DFT results

PtS2 [Pa-3] | r²SCAN+D3(BJ) | unit-cell volume 199.0 Å³ | number of atoms in the cell 12 | volume per atom 16.58 Å³
Na3AgSe2 [P-4m2] | HSE | unit-cell volume (6 atoms) 147.6 Å³ | volume per atom 24.60 Å³
BiMoO4 [Pna2_1] | r²SCAN | unit cell volume (Z = 4) 323.5 Å³
ordered In0.5Ga0.5P0.25Sb0.25As0.5 [C2] | GGA-PBE | unit cell volume (16 atoms) 435.4 Å³ | volume per atom 27.21 Å³